Simulation summary

Ca3 Ge4 Nd2 (P21/c, no. 14) | DFT (r2SCAN) | e-ph coupling parameter for 0.05 doped holes per atom using the r²SCAN functional 0.346 | r2SCAN ω_ln for hole doping of 0.05 per atom 13.0 meV | anisotropic T_c at a doping of 0.05 holes per atom (r2SCAN) 0.2 K | superconducting critical temperature T_c at a hole concentration of 0.05 per atom in r2SCAN 0.2 K
CuPt-ordered Ga0.5Al0.5As (R3m, no. 160) | DFT (r2SCAN) | e-ph coupling parameter for 0.05 doped holes per atom using the r²SCAN functional 0.271 | r2SCAN ω_ln for hole doping of 0.05 per atom 18.9 meV | anisotropic T_c at a doping of 0.05 holes per atom (r2SCAN) 0.0 K | superconducting critical temperature T_c at a hole concentration of 0.05 per atom in r2SCAN 0.0 K
Cu2 Hg1 S2 Se2 Sn1 (C2, no. 5) | DFT (r2SCAN) | e-ph coupling parameter for 0.05 doped holes per atom using the r²SCAN functional 0.12 | r2SCAN ω_ln for hole doping of 0.05 per atom 10.0 meV | anisotropic T_c at a doping of 0.05 holes per atom (r2SCAN) 0.0 K | superconducting critical temperature T_c at a hole concentration of 0.05 per atom in r2SCAN 0.0 K